DFT results

Compound & Space group & Functional & Result \\
\hline
Pa2H4Te3 & C2/m & DFT (r2SCAN) & hole effective mass at 20° from the normal to the ab plane 0.76 m₀; m_h* along b 1.1 m₀; m_h* at 15° from [10−1] 2.7 m₀ \\
CuGa5Se8 & P-42m & DFT (r2SCAN) & bulk modulus divided by modulus of rigidity 1.67; longitudinal acoustic velocity 3.98 km s⁻¹; transverse wave speed c_T 2.30 km s⁻¹; Debye sound velocity v_D 2.55 km s⁻¹; Debye temperature (Θ_D) 264 K; theoretical minimum κ_L 0.58 W/m-K \\